Computed values

rVV10 predicts that HfSnSe4 (space group P-3m1) (1 + 1 superlattice) has a volume per atom of 26.6 Å^3/atom.